Computed values

formula, space group, case, method, remark, result
Na3Ca2TaO6, Fddd, electrons as charge carriers, r2SCAN + SOC, -, Seebeck coefficient at 900 K (doping 1e+18 per cm³) -739 μV/K; Seebeck coefficient at 900 K (doping 1e+19 per cm³) -541 μV/K; Seebeck coefficient at 900 K (doping 1e+20 per cm³) -344 μV/K; Seebeck coefficient at 900 K (doping 1e+21 per cm³) -160 μV/K
Ca5ZnO6, C2/m, holes, HSE06 + SOC, -, Seebeck coefficient at 900 K (doping 1e+18 per cm³) 898 μV/K; Seebeck coefficient at 900 K (doping 1e+19 per cm³) 700 μV/K; Seebeck coefficient at 900 K (doping 1e+20 per cm³) 502 μV/K; Seebeck coefficient at 900 K (doping 1e+21 per cm³) 304 μV/K
cubic bismuth stannate, -, holes, r2SCAN + SOC, "The holes are so heavy that they may hop rather than move in bands, which the calculation assumes", Seebeck coefficient at 900 K (doping 1e+18 per cm³) 845 μV/K; Seebeck coefficient at 900 K (doping 1e+19 per cm³) 647 μV/K; Seebeck coefficient at 900 K (doping 1e+20 per cm³) 448 μV/K; Seebeck coefficient at 900 K (doping 1e+21 per cm³) 246 μV/K
Na5NpO6, C2/m, electrons as charge carriers, r2SCAN + SOC, "The undoped crystal's own electrons and holes change the coefficient by 10 μV/K or more up to 10¹⁹ per cm³ at 600 K and up to 10²⁰ at 900 K, and the second set's often at heavier doping and lower temperature too. Those values, of which some even have their sign reversed, hang on the gap, and on giving electrons and holes the same relaxation time. r2SCAN usually makes a gap too narrow. HSE06 gives these bands a gap of 2.94 eV; The electrons are so heavy that they may hop rather than move in bands, which the calculation assumes", Seebeck coefficient at 900 K (doping 1e+18 per cm³) 756 μV/K; Seebeck coefficient at 900 K (doping 1e+19 per cm³) 786 μV/K; Seebeck coefficient at 900 K (doping 1e+20 per cm³) -90 μV/K; Seebeck coefficient at 900 K (doping 1e+21 per cm³) -211 μV/K
magnesium selenide, R3m, electrons as charge carriers, r2SCAN + SOC, -, Seebeck coefficient at 900 K (doping 1e+18 per cm³) -443 μV/K; Seebeck coefficient at 900 K (doping 1e+19 per cm³) -250 μV/K; Seebeck coefficient at 900 K (doping 1e+20 per cm³) -94 μV/K
Ca4P2O, I4/mmm, holes, r2SCAN + SOC, -, Seebeck coefficient at 900 K (doping 1e+18 per cm³) 712 μV/K; Seebeck coefficient at 900 K (doping 1e+19 per cm³) 514 μV/K; Seebeck coefficient at 900 K (doping 1e+20 per cm³) 320 μV/K; Seebeck coefficient at 900 K (doping 1e+21 per cm³) 146 μV/K
BaCuScS3, Cmcm, holes, r2SCAN + SOC, "The undoped crystal's own electrons and holes change the coefficient by 10 μV/K or more up to 10¹⁸ per cm³ at 900 K, and the second set's often at heavier doping and lower temperature too. Those values hang on the gap, and on giving electrons and holes the same relaxation time. r2SCAN usually makes a gap too narrow. HSE06 gives these bands a gap of 1.76 eV", Seebeck coefficient at 900 K (doping 1e+18 per cm³) 621 μV/K; Seebeck coefficient at 900 K (doping 1e+19 per cm³) 489 μV/K; Seebeck coefficient at 900 K (doping 1e+20 per cm³) 298 μV/K; Seebeck coefficient at 900 K (doping 1e+21 per cm³) 133 μV/K
calcium stannate, Imma, holes, HSE06 + SOC, -, Seebeck coefficient at 900 K (doping 1e+18 per cm³) 854 μV/K; Seebeck coefficient at 900 K (doping 1e+19 per cm³) 656 μV/K; Seebeck coefficient at 900 K (doping 1e+20 per cm³) 458 μV/K; Seebeck coefficient at 900 K (doping 1e+21 per cm³) 266 μV/K
Ag2CdSnSeS3, Cm, holes, HSE06 + SOC, -, Seebeck coefficient at 900 K (doping 1e+18 per cm³) 712 μV/K; Seebeck coefficient at 900 K (doping 1e+19 per cm³) 524 μV/K; Seebeck coefficient at 900 K (doping 1e+20 per cm³) 331 μV/K; Seebeck coefficient at 900 K (doping 1e+21 per cm³) 164 μV/K
La2GeI2, P-3m1, holes, HSE06 + SOC, -, Seebeck coefficient at 900 K (doping 1e+18 per cm³) -221 μV/K; Seebeck coefficient at 900 K (doping 1e+19 per cm³) -11 μV/K; Seebeck coefficient at 900 K (doping 1e+20 per cm³) 363 μV/K; Seebeck coefficient at 900 K (doping 1e+21 per cm³) 193 μV/K
InSb2S4Cl, C2/m, holes, HSE06 + SOC, -, Seebeck coefficient at 900 K (doping 1e+18 per cm³) 753 μV/K; Seebeck coefficient at 900 K (doping 1e+19 per cm³) 554 μV/K; Seebeck coefficient at 900 K (doping 1e+20 per cm³) 359 μV/K; Seebeck coefficient at 900 K (doping 1e+21 per cm³) 180 μV/K
titanium orthosilicate, F-43m, electrons as charge carriers, r2SCAN + SOC, -, Seebeck coefficient at 900 K (doping 1e+18 per cm³) -852 μV/K; Seebeck coefficient at 900 K (doping 1e+19 per cm³) -654 μV/K; Seebeck coefficient at 900 K (doping 1e+20 per cm³) -455 μV/K; Seebeck coefficient at 900 K (doping 1e+21 per cm³) -257 μV/K
TmMgSn, I4/mmm, electrons as charge carriers, r2SCAN + SOC, "The undoped crystal's own electrons and holes change the coefficient by 10 μV/K or more up to 10²¹ per cm³ at 300 K, up to 10²¹ at 600 K and up to 10²¹ at 900 K, and the second set's often at heavier doping and lower temperature too. Those values, of which some even have their sign reversed, hang on the overlap, and on giving electrons and holes the same relaxation time. r2SCAN can close a real gap. In the DFT code and without spin-orbit coupling, HSE06 gives these bands no gap", Seebeck coefficient at 900 K (doping 1e+18 per cm³) 3 μV/K; Seebeck coefficient at 900 K (doping 1e+19 per cm³) 3 μV/K; Seebeck coefficient at 900 K (doping 1e+20 per cm³) 3 μV/K; Seebeck coefficient at 900 K (doping 1e+21 per cm³) -2 μV/K
cubic antiperovskite rubidium auride oxide, -, holes, HSE06 + SOC, -, Seebeck coefficient at 900 K (doping 1e+18 per cm³) -55 μV/K; Seebeck coefficient at 900 K (doping 1e+19 per cm³) 591 μV/K; Seebeck coefficient at 900 K (doping 1e+20 per cm³) 451 μV/K; Seebeck coefficient at 900 K (doping 1e+21 per cm³) 253 μV/K
AgAsTeO6, P-31c, holes, r2SCAN + SOC, "The undoped crystal's own electrons and holes change the coefficient by 10 μV/K or more up to 10¹⁸ per cm³ at 600 K and up to 10¹⁹ at 900 K, and the second set's often at heavier doping and lower temperature too. Those values, of which some even have their sign reversed, hang on the gap, and on giving electrons and holes the same relaxation time. r2SCAN usually makes a gap too narrow. HSE06 gives these bands a gap of 2.06 eV", Seebeck coefficient at 900 K (doping 1e+18 per cm³) -233 μV/K; Seebeck coefficient at 900 K (doping 1e+19 per cm³) 458 μV/K; Seebeck coefficient at 900 K (doping 1e+20 per cm³) 438 μV/K; Seebeck coefficient at 900 K (doping 1e+21 per cm³) 240 μV/K
lüneburgite (Mg3[BPO4(OH)3]2·6H2O), -, electrons as charge carriers, HSE06 + SOC, -, Seebeck coefficient at 900 K (doping 1e+18 per cm³) -552 μV/K; Seebeck coefficient at 900 K (doping 1e+19 per cm³) -354 μV/K; Seebeck coefficient at 900 K (doping 1e+20 per cm³) -169 μV/K
yttrium diselenide, P2_1/c, holes, r2SCAN + SOC, "The undoped crystal's own electrons and holes change the coefficient by 10 μV/K or more up to 10¹⁹ per cm³ at 600 K and up to 10¹⁹ at 900 K, and the second set's often at heavier doping and lower temperature too. Those values hang on the gap, and on giving electrons and holes the same relaxation time. r2SCAN usually makes a gap too narrow. HSE06 gives these bands a gap of 0.54 eV", Seebeck coefficient at 900 K (doping 1e+18 per cm³) 198 μV/K; Seebeck coefficient at 900 K (doping 1e+19 per cm³) 248 μV/K; Seebeck coefficient at 900 K (doping 1e+20 per cm³) 233 μV/K; Seebeck coefficient at 900 K (doping 1e+21 per cm³) 60 μV/K
aluminum phosphate, P6_222, electrons as charge carriers, r2SCAN + SOC, -, Seebeck coefficient at 900 K (doping 1e+18 per cm³) -559 μV/K; Seebeck coefficient at 900 K (doping 1e+19 per cm³) -362 μV/K; Seebeck coefficient at 900 K (doping 1e+20 per cm³) -179 μV/K
BaSr3Sb2O, I4mm, holes, r2SCAN + SOC, "The undoped crystal's own electrons and holes change the coefficient by 10 μV/K or more up to 10¹⁸ per cm³ at 900 K, and the second set's often at heavier doping and lower temperature too. Those values hang on the gap, and on giving electrons and holes the same relaxation time. r2SCAN usually makes a gap too narrow. HSE06 gives these bands a gap of 1.13 eV", Seebeck coefficient at 900 K (doping 1e+18 per cm³) 539 μV/K; Seebeck coefficient at 900 K (doping 1e+19 per cm³) 373 μV/K; Seebeck coefficient at 900 K (doping 1e+20 per cm³) 190 μV/K; Seebeck coefficient at 900 K (doping 1e+21 per cm³) 75 μV/K
Sr3Sn2O7, Cmcm, electrons as charge carriers, r2SCAN + SOC, -, Seebeck coefficient at 900 K (doping 1e+18 per cm³) -530 μV/K; Seebeck coefficient at 900 K (doping 1e+19 per cm³) -334 μV/K; Seebeck coefficient at 900 K (doping 1e+20 per cm³) -154 μV/K
rock-salt cesium fluoride, -, electrons as charge carriers, r2SCAN + SOC, -, Seebeck coefficient at 900 K (doping 1e+18 per cm³) -672 μV/K; Seebeck coefficient at 900 K (doping 1e+19 per cm³) -474 μV/K; Seebeck coefficient at 900 K (doping 1e+20 per cm³) -284 μV/K; Seebeck coefficient at 900 K (doping 1e+21 per cm³) -120 μV/K
BaCa2V2O8, R-3, electrons as charge carriers, r2SCAN + SOC, "The electrons are so heavy that they may hop rather than move in bands, which the calculation assumes", Seebeck coefficient at 900 K (doping 1e+18 per cm³) -864 μV/K; Seebeck coefficient at 900 K (doping 1e+19 per cm³) -665 μV/K; Seebeck coefficient at 900 K (doping 1e+20 per cm³) -467 μV/K; Seebeck coefficient at 900 K (doping 1e+21 per cm³) -268 μV/K
ScInO3, R-3, electrons as charge carriers, r2SCAN + SOC, -, Seebeck coefficient at 900 K (doping 1e+18 per cm³) -542 μV/K; Seebeck coefficient at 900 K (doping 1e+19 per cm³) -345 μV/K; Seebeck coefficient at 900 K (doping 1e+20 per cm³) -163 μV/K
Gd2S3-type scandium oxide, Pnma, electrons as charge carriers, HSE06 + SOC, -, Seebeck coefficient at 900 K (doping 1e+18 per cm³) -606 μV/K; Seebeck coefficient at 900 K (doping 1e+19 per cm³) -408 μV/K; Seebeck coefficient at 900 K (doping 1e+20 per cm³) -217 μV/K; Seebeck coefficient at 900 K (doping 1e+21 per cm³) -71 μV/K